First-principles data

crystal  symmetry  case  theory  result
orthorhombic Nb₃Ni₃Rh₂  #47  -  r2SCAN  avg. Bader charge (Nb) 1.05 e; avg. Bader charge (Ni) -0.42 e; avg. Bader charge (Rh) -0.96 e
orthorhombic La₂TiO₅  -  electrons  r²SCAN + SOC  peak thermoelectric power factor per relaxation time at 300 K 9.1 ×10¹⁰ W/(m K² s); peak thermoelectric power factor per relaxation time at 600 K 15 ×10¹⁰ W/(m K² s); peak thermoelectric power factor per relaxation time at 900 K 20 ×10¹⁰ W/(m K² s)
Ca2Pt2Bi  C2/c  -  r2SCAN  interband contribution to ε2 at 0.5 eV 32; interband contribution to ε2 at 0.75 eV 19; interband contribution to ε2 at 1 eV 21; interband contribution to ε2 at 1.25 eV 17; interband contribution to ε2 at 1.5 eV 16; interband contribution to ε2 at 2 eV 16
tetragonal Ti₄NiPd  #123  -  vdW-DF3-opt2  volume per atom 15.0 Å^3/atom
K4UO2(PO4)2  P42/nmc  -  HSE06  clamped-ion dielectric permittivity ε(∞) 2.51; refractive index (RI) 1.59; optical anisotropy Δn 0.025; sub-bandgap reflectance 0.051; clamped-ion polarisability 22.6 Å³ per formula unit
Sr2Mg4InSn3  P-4m2  -  r2SCAN  avg. Bader charge (Sr) 1.38 e; avg. Bader charge (Mg) 1.43 e; avg. Bader charge (In) -1.28 e; avg. Bader charge (Sn) -2.40 e
tetragonal PdGaCrO₆  #102  -  r2SCAN  average chromium spin moment with its induced spin polarisation included 1 Bohr magnetons
monoclinic Ca₆Te₅Se  #12  electrons  r²SCAN + SOC  peak thermoelectric power factor per relaxation time at 300 K 11 ×10¹⁰ W/(m K² s); peak thermoelectric power factor per relaxation time at 600 K 28 ×10¹⁰ W/(m K² s); peak thermoelectric power factor per relaxation time at 900 K 46 ×10¹⁰ W/(m K² s)
rhombohedral AlSiP  #160  300 K  r2SCAN  a-axis lattice thermal conductivity 90 W/m-K; lattice thermal conductivity along [010] 90 W/m-K; lattice thermal conductivity along the c axis 69 W/m-K
rhombohedral Sr₃BiCuTi₃O₁₂  #161  -  r2SCAN  ΔHf -2.79 eV atom⁻¹
cubic BaSnO₃(110)/cubic ZrOS(110) heterojunction  -  -  r²SCAN+rVV10 with HSE06 band edges  valence band offset of BaSnO₃ with respect to ZrOS -1.51 eV; conduction band offset of BaSnO₃ with respect to ZrOS -2.41 eV
cubic Ra₂CaPtO₆  #225  -  r2SCAN  DOS at EF with SOC 0.25 per eV per atom